Calculated properties

Formula & Symmetry & Case & Theory & Remark & Result \\
\hline
Gd$_4$OsBr$_4$ & #15 & - & r2SCAN+rVV10 shifted to the HSE06 gap & - & refractive index n (λ → ∞) 3.03; optical dielectric constant 9.21; index of refraction n for 589 nm light 3.10; zero-frequency electronic birefringence Δn(0) 0.240; birefringence (λ = 589 nm) 0.239; energy at which direct absorption first reaches 1 per micrometre 1.00 eV \\
ordered AlAs$_{0.625}$Sb$_{0.375}$ & #160 & - & optB88-vdW & doubtful: it includes the strain energy of another functional's geometry & E$_f$ -0.46 eV/atom \\
zircon-type YVO$_4$ & - & - & DFT (PBEsol) & - & E$_f$ -3.10 eV/atom \\
Hf$_2$Nb$_2$Zn & #139 & - & DFT (r2SCAN) & - & Fermi-level density of states g(E$_F$) in the presence of SOC 1.06 per eV per atom; cohesive energy including spin-orbit coupling 5.36 eV/atom \\
film of rhombohedral Bi (0001) on cubic Co (111) & - & - & r2SCAN+rVV10 & - & work of separation 1.38 J/m^2; shortest interfacial contact distance 2.62 angstrom; work function of the film minus that of the substrate -1.21 eV \\
Ti3Ru4Ge & Pmmm & - & DFT (r2SCAN) & - & interband part of Im ε(ω) at a photon energy of 0.5 eV 3.7; interband part of Im ε(ω) at a photon energy of 0.75 eV 11; interband part of Im ε(ω) at a photon energy of 1 eV 20; interband part of Im ε(ω) at a photon energy of 1.25 eV 18; interband part of Im ε(ω) at a photon energy of 1.5 eV 25; interband part of Im ε(ω) at a photon energy of 2 eV 35 \\
C14H12N2O2 & Pc & - & r2SCAN+rVV10 shifted to the HSE06 gap & - & energy at which direct absorption first reaches 1 per micrometre 3.20 eV; calculated onset–gap separation (E$_{onset}$ − E$_{gap}$) 0.26 eV; energy at which direct absorption first reaches 10 per micrometre 3.20 eV; optical absorption coefficient for vertical transitions at a wavelength of 589 nm 0.00 per μm; maximum theoretical PV efficiency for a 0.5-micrometer-thick absorber (direct absorption only) 2.5 % \\
Pd$_2$Au & #139 & - & DFT (r2SCAN) & - & real part of the dielectric constant at a wavelength of 633 nm -11; imaginary relative permittivity (2nk) at 633 nm 18 \\
amorphous Hf$_{33.33}$O$_{66.67}$ & - & F$_\text{i}$ defect, site average at E$_F$ = E$_v$, μ from the F$_2$ molecule & DFT (r2SCAN) & the same calculation in HSE06 failed its lab check; a learned potential made the glass & formation energy of the 0 charge state -1.25 eV; formation energy of the -1 charge state -0.97 eV \\
Pb$_4$O(PO$_4$)$_2$ & #14 & - & DFT (r2SCAN) & - & B/G ratio 1.49; longitudinal wave velocity 2.97 km/s; transverse sound velocity 1.77 km/s; mean sound velocity v$_m$ 1.96 km/s; θ$_D$ 231 K; theoretical minimum κ$_L$ 0.57 W/m-K \\
NdSm$_2$Tb$_5$ & #55 & - & DFT (r2SCAN) & - & d$_{NN}$(Sm–Tb) 3.58 angstrom; closest Tb–Tb contact distance 3.58 angstrom; d$_{NN}$(Nd–Tb) 3.60 angstrom \\
BaFeSO$_6$ & #149 & - & DFT (LDA) & doubtful: it includes the strain energy of another functional's geometry & E$_f$ -1.93 eV/atom \\